KSc(SO4)2 (space group C2/m) was studied in r2SCAN meta-GGA, where its total magnetic moment equals 0.00 μB/formula unit.
PtCo4Ti (space group F-43m, no. 216) was studied in DFT-LDA, where its total magnetic moment equals 5.29 μB/formula unit.
Within r2SCAN meta-GGA, LaGe (space group Cmcm, no. 63) is found to have a total magnetic moment of 0.00 μB/formula unit.
Within r2SCAN+U, Np2LiNa3O6 (space group C2/m, no. 12) is found to have a total magnetic moment of 6.0 μB/formula unit.